DFT results

Task: estimate the r²SCAN result for cubic Ho$_{2}$(CO$_{3}$)$_{3}$ (space group I2$_{1}$3).
Answer: electron density of states mass 12 m_e, effective density of conduction states at 300 K 9.9e+20 per cm³ and distance to the next conduction band 0.00 eV